Computed values

Within HSE06, europium(II) molybdate [I41/a, #88] is found to have a computed electronic band gap of 0.89 eV.
Within r2SCAN, PbGaF5 (lead gallium fluoride) [C2/c, #15] is found to have a computed electronic band gap of 5.33 eV.
Within GW (G₀W₀@r²SCAN), ScAlCO [P63mc, #186] is found to have a computed electronic band gap of 2.58 eV.
Mg2SnSiN4 [I-4, #82] was studied in PBEsol, where its computed electronic band gap equals 2.10 eV.
PbSi3 (lead silicide) [C2/m, #12] was studied in SG4, where its computed electronic band gap equals 0.00 eV.
Pt3Sn4 [C2/m] was studied in HSE06, where its computed electronic band gap equals 0.00 eV.
Within r2SCAN, CsCl-type SmCd [Pm-3m, #221] (remark: 4f levels left out) is found to have a computed electronic band gap of 0.00 eV.
Within HSE06, K2AuSbCl6 [P1, #1] is found to have a computed electronic band gap of 3.79 eV.
RhP3O9 [P-1, #2] was studied in HSE06, where its computed electronic band gap equals 4.12 eV.
RbLuMnS3 (rubidium lutetium manganese sulfide) [Cmcm, #63] was studied in HSE06, where its computed electronic band gap equals 3.22 eV.
Within PBEsol, the (11-20) surface of CuInS2 [R3m] (3.9 Å film) is found to have a computed electronic band gap of 1.38 eV. Experimentally, bulk CuInS2 (chalcopyrite, I-42d) has a band gap of 1.5 eV (298 K).
NaLiAg2HfS4 [P-42m, #111] was studied in rev-vdW-DF2, where its computed electronic band gap equals 1.59 eV.